tetragonal Cd2TeS (P-4m2) by HSE06+D3 → net magnetic moment μ 0.00 μB per atom
trigonal KIrS2 (P-3m1) by WC → calculated minimum direct band gap 1.310 eV
monoclinic GaAlB2P4 (Pm), -2.4% equibiaxial strain in (100) by MACE-MPA-0 (machine-learned potential) → E_strain 11.04 meV/atom, mean biaxial stress (tension positive) -4.747 GPa
triclinic Cs4TcSiS6 (P1) by r²SCAN+rVV10 → ΔH_f -1.19 eV per atom
trigonal Nb3TeI7 (P3m1), hole-type charge carriers by HSE06+SOC → thermoelectric power at 900 K and a carrier density of 1e+18 cm⁻³ 297 μV K⁻¹, thermoelectric power at 900 K and a carrier density of 1e+19 cm⁻³ 543 μV K⁻¹, thermoelectric power at 900 K and a carrier density of 1e+20 cm⁻³ 355 μV K⁻¹, thermoelectric power at 900 K and a carrier density of 1e+21 cm⁻³ 169 μV K⁻¹
Hf5Fe4In (P4/mmm) by r²SCAN → Hf–Fe nearest-neighbor distance 2.68 angstrom, Hf–In nearest-neighbor distance 3.11 angstrom
monoclinic Cd5ZnSe2S2Te2 (Cm) by r²SCAN → m_e* 0.12 m_0
wurtzite BP, P on the B site (PB), optimal growth conditions for forming the defect by r²SCAN with HSE06 band edges → charge-state +2 formation energy (E_F at the VB maximum) 1.15 eV, charge-state +1 formation energy (E_F at the VB maximum) 1.96 eV, charge-state 0 formation energy (E_F at the VB maximum) 3.37 eV, charge-state -1 formation energy (E_F at the VB maximum) 5.59 eV
YInO3(11-20) with a Mg(0001) overlayer by r²SCAN+rVV10 → smallest cross-interface atomic separation 1.93 angstrom, interfacial dipole shift 0.655 eV
RhPtGa4 (P4/mmm) by r²SCAN → plasma energy 7.60 eV, root-mean-square Fermi velocity 9.57 ×10⁵ m/s, figure of merit ρ_0λ 8.50 ×10⁻¹⁶ Ω m², minimum plasma frequency 7.56 eV, ħω_p (max) 7.62 eV, ρλ along the most favorable axis 8.40 ×10⁻¹⁶ Ω m²
tetragonal Nb5Mo4 (I4/mmm) by r²SCAN → R at λ = 450 nm 61 %, R at λ = 550 nm 58 %, R at λ = 633 nm 59 %, R at λ = 650 nm 60 %
KNO3-III by r²SCAN (remark: signs depend on the cell's orientation) → nonlinear optical coefficient d22 1.60 pm/V, nonlinear optical coefficient d31 -0.19 pm/V, nonlinear optical coefficient d33 -0.18 pm/V
Sr6In2N (Fm-3m) by r²SCAN → plasma energy 2.72 eV, root-mean-square Fermi velocity 4.21 ×10⁵ m/s, figure of merit ρ_0λ 30.8 ×10⁻¹⁶ Ω m², transport spin polarization P_t -45 %
HfS2/Bi2Te2Se vdW heterojunction by r²SCAN+rVV10 → interlayer adhesion energy 13.67 meV Å⁻², interlayer distance d 3.478 angstrom, dipole-induced potential step at the interface 0.096 eV
rhombohedral Ac2H4Se (R-3m) by r²SCAN shifted to the HSE06 gap → refractive index at 589 nm (E ⊥ c) 2.47, refractive index along the c axis at 589 nm 2.45
trigonal SrCd2Sb2 (P-3m1), Sb-121 Mossbauer data by r²SCAN+rVV10 → δ_IS (Sb, rel. to InSb) 0.96 mm/s, quadrupole coupling eQV_zz at the Sb site 0.95 mm/s, electric field gradient V_zz at Sb -2.16 ×10²¹ V/m², asymmetry parameter of the electric field gradient at Sb 0.00